DFT results

* cubic Ta3Ir [Pm-3n]: MS2 enthalpy of formation -0.48 eV per atom
* orthorhombic HfZr4In [Cmmm]: DFT (LDA) (remark: doubtful: it includes the strain energy of another functional's geometry) enthalpy of formation -0.14 eV per atom